Calculated properties

With GGA-PBEsol, we obtain for orthorhombic TaNb3Ni8Cu4 (Fmm2) (P = 10 GPa) a V/N of 12 Å3/atom.

With r²SCAN, we obtain for orthorhombic BaIn2 (Imma) a reflectance at 450 nm of 62 %, a reflectance at 550 nm of 60 %, a reflectance at 633 nm of 59 % and a reflectance at 650 nm of 59 %.

Calculations on trigonal Ca3LaZn8 (P3) with LDA yield a density of states within about 0.4 eV of the Fermi energy of 0.519 states/eV per atom.

With r²SCAN+rVV10, we obtain for the (001) surface of FeCo3Ge (Cmcm) (5.9 Å film) (remark: doubtful: it includes the strain energy of another functional's geometry) an E_surf of 2.3 J m⁻².

With r²SCAN, we obtain for trigonal PdSnF6 (P-31c) (600 K) a lattice thermal conductivity (κl) along [100] of 1.8 W/m·K, a lattice thermal conductivity along the b axis of 1.8 W/m·K and a lattice thermal conductivity along [001] of 2.7 W/m·K.

With r²SCAN, we obtain for LaRhGa4 (Pmma) a lanthanum electric field gradient (Vzz) of 4.71 ×10²¹ V/m², an EFG asymmetry (La) of 0.89, a magnitude of CQ(La) of 23.4 MHz, a highest La NQR frequency of 4.60 MHz, a rhodium electric field gradient (Vzz) of -2.71 ×10²¹ V/m² and an EFG asymmetry (Rh) of 0.23.

Calculations on Th3CmO8 (R-3m) with r²SCAN yield a computed E_CBM − E_VBM in the gapped spin channel of 3.72 eV.

With r²SCAN, we obtain for LiRhO2 (Fd-3m) a cv at 298 K of 0.545 J/(g K).

Calculations on tetragonal Zr2MoRu (P4/mmm) with r²SCAN yield an unscreened plasma frequency of 6.48 eV, a root-mean-square Fermi velocity of 6.17 ×10⁵ m/s, an electrical resistivity times electron MFP of 7.54 ×10⁻¹⁶ Ω m², a minimum plasma energy ħω_p of 6.13 eV, a largest principal value of ωp of 6.65 eV and a product of resistivity and electron mean free path along the most favourable axis of 6.99 ×10⁻¹⁶ Ω m².

With r²SCAN, we obtain for rhombohedral Hf2InN (R-3m) a reflectance at 450 nm of 52 %, a reflectance at 550 nm of 56 %, a reflectance at 633 nm of 56 % and a reflectance at 650 nm of 56 %.

With r²SCAN with HSE06 band edges, we obtain for K on Ba's site in BaLa2In2O7 (P42/mnm) (remark: further charges may be stable) a PL band width W(300 K) for electron capture by the 0 state of 0.60 eV.

Calculations on monoclinic Na2ScSbSe4 (P2/m) with PET-OMat-S (machine-learned potential) yield a formation energy per atom of -1.1 eV atom⁻¹.

With r²SCAN, we obtain for 119Sn Mössbauer spectroscopy of tetragonal PaSnN (P4/nmm) a Sn isomer shift δ (vs. CaSnO3 or SnO2) of 2.16 mm/s, a Sn quadrupole splitting of 1.49 mm/s, a tin electric field gradient (Vzz) of -18.0 ×10²¹ V/m² and an EFG asymmetry (Sn) of 0.00.

Calculations on triclinic C18H18O4 (P-1) with r²SCAN+rVV10 yield a valence-band hole effective mass at an angle of 13° to a of 3.1 m_e, a hole mass along an axis tilted 10° from [01−1] of 3.9 m_e and a hole mass along an axis tilted 18° from [1−1−1] of 15 m_e.

With r²SCAN with HSE06 band edges, we obtain for interstitial H in YBS3O12 (C2/c) (in the growth that favours it most) an energy of formation for net charge +1 with the electron chemical potential at the VBM of -2.15 eV and an energy of formation for net charge -1 with the electron chemical potential at the VBM of 6.32 eV.

Calculations on orthorhombic barium pyrophosphate (600 K) with r²SCAN yield a median mean free path of heat-carrying phonons of 7.7 nm, a median group velocity of heat-carrying phonons of 2.3 km/s and a median relaxation time τ of the heat carriers of 2.9 ps.